Compound & Space group & Theory & Remark & Result \\
\hline
PtGeSe & Pca2$_1$, no. 29 & DFT (r2SCAN) & - & Pt root mean square displacement (1D RMSD) at 0 K 0.027 Å; Ge root mean square displacement (1D RMSD) at 0 K 0.036 Å; Se root mean square displacement (1D RMSD) at 0 K 0.035 Å \\
LaBi$_2$Cu$_2$O$_4$Se$_2$ & I4/mmm, no. 139 & r²SCAN+rVV10 & - & Se 4p orbital occupancy per atom 4.8; occupied Se 4p band centre relative to E$_F$ -3.17 eV \\
K$_2$MoOBr$_5$ & I4mm, no. 107 & MACE-MPA-0 (machine-learned potential) & doubtful: it relaxed to a cell whose proportions differ from the given one's by over 8% & softest optical mode frequency at q = 0 (negative if unstable) -38.05 cm-1 \\
MgMnSiO$_5$ & P$\bar{1}$, no. 2 & r²SCAN+U & - & modulus of elasticity in shear 83.9 GPa; tensile modulus 207 GPa; Poisson ratio (ν) 0.23; crystallographic density D$_x$ 3.94 g cm⁻³; bulk modulus −V(∂P/∂V) 105 GPa; universal anisotropy 2.0 \\
Sc2Al3Si2 & C2/m & DFT (r2SCAN) & - & unscreened Drude ħω_p 4.41 eV; unscreened plasma energy (minimum over polarisation directions) 4.04 eV; energy of the lowest plasmon mode 16.28 eV; solar energy absorption of an opaque layer 42 %; luminous transmittance of a 10 nm thick film 17 %; hyperbolic bandwidth 0.00 eV \\
Cs2Hg3Sn2S8 & P-1 & r²SCAN+rVV10 & - & calculated energy gap 2.1 eV \\
HfIrCo$_4$ intermetallic & F$\bar{4}$3m, no. 216 & DFT (PBEsol) & - & magnetization M 1.0 Bohr magnetons per atom \\
Ba3In2Se6 & I4/mmm & DFT (PBEsol) & - & volume per atom 31 Å^3/atom \\